{"compound": "Os2CoGe", "space_group": "#216", "method": "SevenNet-0 (machine-learned potential)", "unit-cell volume (16 atoms) [Å³]": 217.5, "volume per atom [Å³]": 13.59}
{"compound": "MoGe", "space_group": "P213", "method": "r2SCAN+rVV10", "unit-cell volume [Å³]": 121.8, "number of atoms in the cell": 8, "volume per atom [Å³]": 15.23}
{"compound": "AuPSn2O6", "space_group": "#25", "method": "PBEsol", "unit-cell volume [Å³]": 140.0, "number of formula units Z": 1}
{"compound": "Lu2GaGe2", "space_group": "P4/mbm", "method": "r²SCAN", "unit-cell volume (Z = 2) [Å³]": 202.1}
{"compound": "Hf5ZrSn2Ge", "space_group": "#38", "method": "r²SCAN", "unit-cell volume (18 atoms) [Å³]": 381.9}
{"compound": "Li2NbO3", "space_group": "#71", "method": "r²SCAN", "unit-cell volume (12 atoms) [Å³]": 109.5}
{"compound": "Hg2TeI", "space_group": "#15", "method": "r2SCAN+rVV10", "unit-cell volume [Å³]": 1115, "number of atoms in the cell": 32, "volume per atom [Å³]": 34.83}
{"compound": "hcp Cd", "space_group": "P63/mmc", "method": "CHGNet 0.3.0 (machine-learned potential)", "unit-cell volume [Å³]": 45.26, "number of atoms in the cell": 2}
{"compound": "GeV3O9", "space_group": "#108", "method": "r2SCAN+U", "unit-cell volume (52 atoms) [Å³]": 784.7}
{"compound": "KPdF3", "space_group": "#62", "method": "r²SCAN", "unit-cell volume (Z = 4) [Å³]": 304.4, "volume per atom [Å³]": 15.22}
{"compound": "L10 PtFe", "method": "AM05", "unit-cell volume (Z = 1) [Å³]": 26.64, "volume per atom [Å³]": 13.32}
{"compound": "In15BAs16", "space_group": "#217", "method": "HSEsol", "unit-cell volume [Å³]": 1692, "number of formula units Z": 2}
{"compound": "NaZr6C2", "space_group": "P-3m1", "method": "r²SCAN", "unit-cell volume [Å³]": 369.2, "number of atoms in the cell": 18}
{"compound": "ThSbTe", "space_group": "#129", "method": "AM05", "unit-cell volume [Å³]": 173.2, "number of atoms in the cell": 6}
{"compound": "Mn2CoPtNi12", "space_group": "#139", "method": "r²SCAN", "unit-cell volume [Å³]": 360.6, "number of formula units Z": 2}
{"compound": "Sc2HfC2", "space_group": "Immm", "method": "MACE-MPA-0 (machine-learned potential)", "unit-cell volume (10 atoms) [Å³]": 153.5}
{"compound": "La4Ir6O19", "space_group": "I23", "method": "r²SCAN", "unit-cell volume [Å³]": 744.7, "number of atoms in the cell": 58}
{"compound": "Tl3NiF5", "space_group": "#25", "method": "r2SCAN+U", "unit-cell volume (9 atoms) [Å³]": 156.1, "volume per atom [Å³]": 17.34}
{"compound": "Nowotny–Juza lithium zinc arsenide", "method": "r²SCAN", "unit-cell volume [Å³]": 205.9, "number of atoms in the cell": 12}
{"compound": "Zr3NbMoWN6", "space_group": "#8", "method": "PBEsol", "unit-cell volume (Z = 2) [Å³]": 268.3}
{"compound": "Mg3Ir2RhAl3", "space_group": "#189", "method": "r²SCAN", "unit-cell volume (Z = 1) [Å³]": 138.8}
{"compound": "HfTeF2", "space_group": "#123", "method": "MS2", "unit-cell volume [Å³]": 93.85, "number of formula units Z": 1}
{"compound": "Li2BiInTe4", "space_group": "#121", "method": "r2SCAN+rVV10", "unit-cell volume [Å³]": 500.3, "number of atoms in the cell": 16, "volume per atom [Å³]": 31.27}
{"compound": "BaPbTi2O6", "space_group": "Amm2", "method": "BLYP", "unit-cell volume (Z = 2) [Å³]": 280.3}